DFT results

Cs2GeF6 (space group Fm-3m) was studied in DFT-LDA, where its unit-cell volume (Z = 4) equals 612.3 Å³. Within PET-OMAD-S+D3(BJ) (machine-learned potential), monoclinic MgZn3W4O16 (space group P2) is found to have a unit cell volume (24 atoms) of 258.2 Å³.